DFT results

V2GaC MAX phase, neutral vacancy on the gallium sublattice (v_Ga), gallium-rich environment by r2SCAN => energy of formation 2.28 eV
ZrAg2Zn9 (R-3m, #166) by r2SCAN => elastic stiffness C11 148 GPa, elastic stiffness C12 107 GPa, elastic stiffness C13 59.4 GPa, elastic stiffness C33 185 GPa, elastic stiffness C44 36.8 GPa, elastic stiffness C14 10.4 GPa
Na4EuSi2Se6 (C2, #5) by r²SCAN+rVV10 => energy offset ΔE to the next same-spin valence band 0.00 eV, splitting between the highest spin-up and highest spin-down valence states 2.27 eV
CoRhIr (P3m1, #156) by r2SCAN => Re(ε) at 633 nm -26, Im(ε) at 633 nm 27
Y2GaAl3 (Pmm2) by r2SCAN => resistivity–mean free path product along the worst axis 20.4 ×10⁻¹⁶ Ω m²
Rb2TcCl2F4 (C2/m) by r2SCAN => energy offset ΔE to the next same-spin valence band 0.25 eV
MgNiRh2N (P4/mmm) by r2SCAN => DOS(EF) 0.61 per eV per atom
C16H40As2N2Se6 (P-1, #2) by r²SCAN+rVV10 => 2p orbital population per C atom (occupied states) 3.0, occupied C 2p band centre relative to the VBM -5.95 eV, 1s orbital population per H atom (occupied states) 0.6, occupied H 1s band centre relative to the VBM -5.91 eV, 4s orbital population per As atom (occupied states) 1.8, occupied As 4s band centre relative to the VBM -10.17 eV
LiMgAl6 (Fm-3m, #225), spin-orbit: if heavy by anisotropic Eliashberg theory in r²SCAN => Tc (anisotropic Eliashberg, r2SCAN, any SOC correction included) 1.0 K
RbLaW2O8 (C2/m), La vacancy, in the growth that favours it most by r²SCAN with HSE06 band edges (remark: further charges may be stable) => formation energy (charge +3, Fermi level at VBM) 2.56 eV, formation energy (charge +2, Fermi level at VBM) 3.42 eV, formation energy (charge +1, Fermi level at VBM) 3.91 eV, formation energy (charge 0, Fermi level at VBM) 6.12 eV, formation energy (charge -1, Fermi level at VBM) 7.59 eV, formation energy (charge -2, Fermi level at VBM) 8.97 eV
NiCu3(110) surface (Pm-3m, #221), top layer a half-occupied layer of NiCu, then 2 Cu by r2SCAN => surface energy 2.03 J/m²
Re2SbO6 (C2/c, #15) by HSE06 + spin-orbit coupling => intrinsic Seebeck coefficient along the least conductive principal axis at room temperature 4 uV/K, intrinsic Seebeck coefficient along the least conductive principal axis at 600 K 11 uV/K, intrinsic Seebeck coefficient along the least conductive principal axis at 900 K 15 uV/K
Pd8Al2Sn (C2/m), 119Sn Mössbauer spectrum by r2SCAN => isomeric shift of Sn referred to CaSnO3 or SnO2 1.55 mm/s, Sn quadrupole splitting 0.90 mm/s, principal component of the electric field gradient at the tin site -10.8 ×10²¹ V/m², (Vxx − Vyy)/Vzz at the Sn site 0.14
K2Ag2US4 (C2/m, #12) by r2SCAN => electron mass parallel to the b-axis 2.3 m0, effective electron mass at 8° to the c direction 3.1 m0, electron mass in a direction 8° away from the perpendicular to the b–c plane 12 m0
zinc-blende CdTe (F-43m), F on Te's site by r2SCAN => metastable (0/-) CTL above the VBM 0.67 eV
Ga2SbAsSe2 (P3m1, #156) by r2SCAN => shear modulus of elasticity 12 GPa, elastic modulus 31 GPa
Y3Rh7As4 (C2/m) by r2SCAN => elastic stiffness C11 255 GPa, elastic stiffness C12 115 GPa, elastic stiffness C13 119 GPa, elastic stiffness C22 244 GPa, elastic stiffness C23 124 GPa, elastic stiffness C33 249 GPa
In3P2As (C222, #21) by PET-OMAD-S (machine-learned potential) => wavenumber of the lowest-lying optical phonon at the Brillouin zone centre (negative if imaginary) 55.14 1/cm, average κL at room temperature 30.27 W/m·K, average lattice thermal conductivity of the isotopically pure crystal at room temperature 30.37 W/m·K
Ba4Bi2Cd2O10(O2) (P1, #1) by r2SCAN => volume 16.1 Å³ per atom
Li2ScAg11B4 (P-3m1, #164) by PBEsol => E_form -0.15 eV/atom
La3Al2Sn2 (Immm, #71) by r2SCAN => average net Bader charge per La atom 1.29 e, average net Bader charge per Al atom 0.03 e, average net Bader charge per Sn atom -1.96 e
K3PoF (Pm-3m, #221) by r²SCAN + spin-orbit coupling => SOC-corrected r2SCAN band gap 1.95 eV
Ba2SrLaO4 (P2/m, #10) by r2SCAN => average atomic basin volume of barium from Bader analysis 25.3 Å3, average atomic basin volume of strontium from Bader analysis 17.2 Å3, average atomic basin volume of lanthanum from Bader analysis 19.9 Å3, average atomic basin volume of oxygen from Bader analysis 16.0 Å3
ZrNi2P2 (I4/mmm, #139) by r2SCAN => Zr 4d contribution to N(EF) in states per eV per Zr atom 0.55, Ni 3d contribution to N(EF) in states per eV per Ni atom 0.24, P 3p contribution to N(EF) in states per eV per P atom 0.13